Computed values

[DFT (r2SCAN)] AcPd2In in Pnma, #62: density = 9.84 g/cm³, cohesive energy = 4.35 eV/atom, states at Fermi level = 0.507 per eV per atom